First-principles data

Sc2Ni4AlSi3 in P-4m2 by r2SCAN meta-GGA → formation enthalpy -0.78 eV per atom